DFT results

[MACE-MPA-0 (machine-learned potential)] LaHfNi2Ge2 (P-3m1, trigonal): volume = 18.5 Å3/atom
[r²SCAN+rVV10] Ga2TeF4 (P21/c, monoclinic): magnetic moment per atom = 0.00 μ_B/atom
[GGA-PBEsol] BaTaO3 (Pm-3m): volume = 13.5 Å3/atom
[r²SCAN] Ca2IrAgC (P4/mmm): mean Ca Bader volume = 13.7 Å^3, mean Ir Bader volume = 28.2 Å^3, mean Ag Bader volume = 31.8 Å^3, mean C Bader volume = 13.4 Å^3